{"formula": "Ga4SnSb2Te", "sg": "I-42m", "xc": "TASK", "excess of the minimum direct energy gap over Eg (DFT, TASK functional) [eV]": 0.00}
{"formula": "Mg4Te3Se", "sg": "P-4m2", "xc": "TASK", "excess of the minimum direct energy gap over Eg (DFT, TASK functional) [eV]": 0.00}
{"formula": "P2S7", "sg": "P21/c", "xc": "TASK", "excess of the minimum direct energy gap over Eg (DFT, TASK functional) [eV]": 0.04}